DFT results

3R-niobium disulphide, under biaxial strain of +1% in the (0001) plane by r²SCAN+D3(BJ) => frequency of the lowest Γ-point optical mode (negative values denote imaginary frequencies) 214.4 1/cm
Ir3PtSn8 (space group #221) by r2SCAN meta-GGA => frequency of the lowest Γ-point optical mode (negative values denote imaginary frequencies) 81.89 1/cm
InB3P4 (space group #8) by MACE-MPA-0 (machine-learned potential) => frequency of the lowest Γ-point optical mode (negative values denote imaginary frequencies) 85.64 1/cm
HfZrS2Te2 (space group #8), under biaxial strain of +2% in the (100) plane by rVV10 => frequency of the lowest Γ-point optical mode (negative values denote imaginary frequencies) 56.41 1/cm
AgIn3P2Te2 (space group #115) by r2SCAN meta-GGA => frequency of the lowest Γ-point optical mode (negative values denote imaginary frequencies) 25.08 1/cm
RuAsTe (space group #14) by BEEF-vdW => frequency of the lowest Γ-point optical mode (negative values denote imaginary frequencies) 92.66 1/cm
Ag2CdSnS4 (space group #6) by GAM => frequency of the lowest Γ-point optical mode (negative values denote imaginary frequencies) 30.63 1/cm
Mg6CdO7 (space group #166) by DFT (PBEsol) => frequency of the lowest Γ-point optical mode (negative values denote imaginary frequencies) 77.12 1/cm, mean high-frequency relative permittivity 3.591, direction-averaged lattice contribution to the thermal conductivity at 300 K 13.82 W/m·K, in-plane (⊥ c) lattice thermal conductivity at 300 K 17.01 W/m·K, lattice thermal conductivity κ_L along c at 300 K 7.462 W/m·K, direction-averaged lattice contribution to the thermal conductivity at 300 K with every element isotopically pure 14.60 W/m·K
Ti3Sb (space group #223) by DFT (PBEsol) => frequency of the lowest Γ-point optical mode (negative values denote imaginary frequencies) 97.62 1/cm
Cd3SeTe2 (space group #156) by r2SCAN meta-GGA => frequency of the lowest Γ-point optical mode (negative values denote imaginary frequencies) 26.37 1/cm, direction-averaged lattice contribution to the thermal conductivity at 300 K 4.529 W/m·K, in-plane (⊥ c) lattice thermal conductivity at 300 K 4.458 W/m·K, lattice thermal conductivity κ_L along c at 300 K 4.671 W/m·K, direction-averaged lattice contribution to the thermal conductivity at 300 K with every element isotopically pure 4.593 W/m·K
Mg3Mn3Se4Te2 (space group #156), under biaxial strain of +2% in the (0001) plane by DFT (PBEsol) (remark: not the ground state) => frequency of the lowest Γ-point optical mode (negative values denote imaginary frequencies) 22.31 1/cm
MgHf2Au3 (space group #123), at a pressure of 10 GPa by N12 => frequency of the lowest Γ-point optical mode (negative values denote imaginary frequencies) 71.55 1/cm
ScInW2N6 (space group #6), under biaxial strain of -2% in the (100) plane by HSE06 hybrid DFT => frequency of the lowest Γ-point optical mode (negative values denote imaginary frequencies) 59.52 1/cm
YTaGa (space group #129) by SevenNet-l3i5 (machine-learned potential) => frequency of the lowest Γ-point optical mode (negative values denote imaginary frequencies) 61.49 1/cm
HgZnSn2As4 (space group #82) by r2SCAN meta-GGA => frequency of the lowest Γ-point optical mode (negative values denote imaginary frequencies) 39.90 1/cm
Ti5ZnGa2 (space group #139) by DFT (PBEsol) => frequency of the lowest Γ-point optical mode (negative values denote imaginary frequencies) 133.8 1/cm
half-Heusler lithium zinc nitride, -1% axial strain in the [111] direction by DFT (PBEsol) => frequency of the lowest Γ-point optical mode (negative values denote imaginary frequencies) 338.5 1/cm, direction-averaged lattice contribution to the thermal conductivity at 300 K 15.48 W/m·K, in-plane (⊥ c) lattice thermal conductivity at 300 K 15.17 W/m·K, lattice thermal conductivity κ_L along c at 300 K 16.10 W/m·K, direction-averaged lattice contribution to the thermal conductivity at 300 K with every element isotopically pure 18.32 W/m·K
NaAg3ZrSe4 (space group #215) by DFT (PBEsol) => frequency of the lowest Γ-point optical mode (negative values denote imaginary frequencies) 39.85 1/cm, mean high-frequency relative permittivity 5.957, polarization-averaged long-wavelength refractive index 2.441, optical birefringence (extraordinary minus ordinary) 0.000
Hf3TaAs (space group Pm-3m) by r2SCAN meta-GGA => frequency of the lowest Γ-point optical mode (negative values denote imaginary frequencies) -69.31 1/cm
SnHgS2 (space group #156) by DFT-LDA (remark: doubtful: it relaxed to a cell whose proportions differ from the given one's by over 8%) => frequency of the lowest Γ-point optical mode (negative values denote imaginary frequencies) 22.27 1/cm
Sr2Sc (space group #139) by DFT-LDA => frequency of the lowest Γ-point optical mode (negative values denote imaginary frequencies) 89.55 1/cm
Ti4TaCo3 (space group #123) by r2SCAN meta-GGA => frequency of the lowest Γ-point optical mode (negative values denote imaginary frequencies) 70.19 1/cm
TeP2O6F2 (space group #147), under biaxial strain of +0.5% in the (0001) plane by rVV10 => frequency of the lowest Γ-point optical mode (negative values denote imaginary frequencies) 58.74 1/cm
YHBrI (space group #186), +1% axial strain in the [0001] direction by PET-OMAD-S+D3(BJ) (machine-learned potential) => frequency of the lowest Γ-point optical mode (negative values denote imaginary frequencies) 21.44 1/cm